With r2SCAN, we obtain for Zr5Ru4Rh (P4/mmm) (remark: metallic, and in good metals electrons carry most of the heat) a Pugh ratio (K/G) of 2.45, a longitudinal speed of sound of 5.64 km s⁻¹, a sound velocity vT (shear mode) of 2.90 km s⁻¹, a Debye-averaged speed of sound of 3.25 km s⁻¹, a T_Debye of 373 K and an amorphous limit of the lattice thermal conductivity of 0.95 W/mK.
Calculations on YGaAl (Pnma, no. 62) with r2SCAN (remark: metallic, and in good metals electrons carry most of the heat) yield a Pugh ratio (K/G) of 1.47, a longitudinal speed of sound of 5.58 km s⁻¹, a sound velocity vT (shear mode) of 3.34 km s⁻¹, a Debye-averaged speed of sound of 3.69 km s⁻¹, a T_Debye of 402 K and an amorphous limit of the lattice thermal conductivity of 0.91 W/mK.
With r2SCAN+U, we obtain for TiNbO₄ (I4₁md, no. 109) a Pugh ratio (K/G) of 2.22, a longitudinal speed of sound of 8.14 km s⁻¹, a sound velocity vT (shear mode) of 4.32 km s⁻¹, a Debye-averaged speed of sound of 4.83 km s⁻¹, a T_Debye of 638 K and an amorphous limit of the lattice thermal conductivity of 1.8 W/mK.
With r2SCAN, we obtain for SrCaNi4 (F-43m) (remark: metallic, and in good metals electrons carry most of the heat) a Pugh ratio (K/G) of 2.43, a longitudinal speed of sound of 4.70 km s⁻¹, a sound velocity vT (shear mode) of 2.43 km s⁻¹, a Debye-averaged speed of sound of 2.72 km s⁻¹, a T_Debye of 322 K and an amorphous limit of the lattice thermal conductivity of 0.84 W/mK.
Calculations on Dy(HCO₂)₃ (R3m, no. 160) with r2SCAN yield a Pugh ratio (K/G) of 2.42, a longitudinal speed of sound of 6.02 km s⁻¹, a sound velocity vT (shear mode) of 3.11 km s⁻¹, a Debye-averaged speed of sound of 3.48 km s⁻¹, a T_Debye of 492 K and an amorphous limit of the lattice thermal conductivity of 1.5 W/mK.
Calculations on Sc₂Mg₃AgAu₂ (P4̄m2, no. 115) with r2SCAN (remark: metallic, and in good metals electrons carry most of the heat) yield a Pugh ratio (K/G) of 2.21, a longitudinal speed of sound of 4.25 km s⁻¹, a sound velocity vT (shear mode) of 2.26 km s⁻¹, a Debye-averaged speed of sound of 2.52 km s⁻¹, a T_Debye of 282 K and an amorphous limit of the lattice thermal conductivity of 0.69 W/mK.
Calculations on BiRhSbO6 (P-31c) with r2SCAN (remark: metallic, and in good metals electrons carry most of the heat) yield a Pugh ratio (K/G) of 2.00, a longitudinal speed of sound of 5.27 km s⁻¹, a sound velocity vT (shear mode) of 2.89 km s⁻¹, a Debye-averaged speed of sound of 3.22 km s⁻¹, a T_Debye of 407 K and an amorphous limit of the lattice thermal conductivity of 1.1 W/mK.
Calculations on MgZn₂Te₃ (Cc, no. 9) with r2SCAN+rVV10 yield a Pugh ratio (K/G) of 2.39, a longitudinal speed of sound of 3.83 km s⁻¹, a sound velocity vT (shear mode) of 1.99 km s⁻¹, a Debye-averaged speed of sound of 2.22 km s⁻¹, a T_Debye of 214 K and an amorphous limit of the lattice thermal conductivity of 0.45 W/mK.
Calculations on Cr2MoF8 (C2/m) with r2SCAN+U (remark: metallic, and in good metals electrons carry most of the heat) yield a Pugh ratio (K/G) of 2.60, a longitudinal speed of sound of 5.23 km s⁻¹, a sound velocity vT (shear mode) of 2.64 km s⁻¹, a Debye-averaged speed of sound of 2.96 km s⁻¹, a T_Debye of 378 K and an amorphous limit of the lattice thermal conductivity of 1.1 W/mK.
With r2SCAN, we obtain for Ti3Ni2Ir2 (C2/m) (remark: metallic, and in good metals electrons carry most of the heat) a Pugh ratio (K/G) of 2.99, a longitudinal speed of sound of 5.23 km s⁻¹, a sound velocity vT (shear mode) of 2.51 km s⁻¹, a Debye-averaged speed of sound of 2.83 km s⁻¹, a T_Debye of 351 K and an amorphous limit of the lattice thermal conductivity of 0.99 W/mK.
With r2SCAN+rVV10, we obtain for C18H26CuN4O8S2 (P-1) a Pugh ratio (K/G) of 2.53, a longitudinal speed of sound of 4.17 km s⁻¹, a sound velocity vT (shear mode) of 2.12 km s⁻¹, a Debye-averaged speed of sound of 2.37 km s⁻¹, a T_Debye of 341 K and an amorphous limit of the lattice thermal conductivity of 1.1 W/mK.
Calculations on Ca₂Ru₂O₇ (Ima2, no. 46) with r2SCAN yield a Pugh ratio (K/G) of 1.80, a longitudinal speed of sound of 7.49 km s⁻¹, a sound velocity vT (shear mode) of 4.23 km s⁻¹, a Debye-averaged speed of sound of 4.71 km s⁻¹, a T_Debye of 610 K and an amorphous limit of the lattice thermal conductivity of 1.7 W/mK.
Calculations on Y₄AlGe₄ (C2/m, no. 12) with r2SCAN (remark: metallic, and in good metals electrons carry most of the heat) yield a Pugh ratio (K/G) of 1.59, a longitudinal speed of sound of 5.20 km s⁻¹, a sound velocity vT (shear mode) of 3.04 km s⁻¹, a Debye-averaged speed of sound of 3.38 km s⁻¹, a T_Debye of 359 K and an amorphous limit of the lattice thermal conductivity of 0.80 W/mK.
Calculations on Sr₂MgBiSb (Cmc2₁, no. 36) with r2SCAN+rVV10 yield a Pugh ratio (K/G) of 1.64, a longitudinal speed of sound of 3.45 km s⁻¹, a sound velocity vT (shear mode) of 2.00 km s⁻¹, a Debye-averaged speed of sound of 2.22 km s⁻¹, a T_Debye of 203 K and an amorphous limit of the lattice thermal conductivity of 0.39 W/mK.
With r2SCAN, we obtain for V4MoS8 (P63/mmc) (remark: metallic, and in good metals electrons carry most of the heat) a Pugh ratio (K/G) of 1.20, a longitudinal speed of sound of 6.20 km s⁻¹, a sound velocity vT (shear mode) of 3.89 km s⁻¹, a Debye-averaged speed of sound of 4.28 km s⁻¹, a T_Debye of 500 K and an amorphous limit of the lattice thermal conductivity of 1.2 W/mK.
With r2SCAN, we obtain for ordered La₂Ga₀.₅Al₀.₅ (C2/m, no. 12) (remark: metallic, and in good metals electrons carry most of the heat) a Pugh ratio (K/G) of 1.59, a longitudinal speed of sound of 3.28 km s⁻¹, a sound velocity vT (shear mode) of 1.92 km s⁻¹, a Debye-averaged speed of sound of 2.13 km s⁻¹, a T_Debye of 205 K and an amorphous limit of the lattice thermal conductivity of 0.41 W/mK.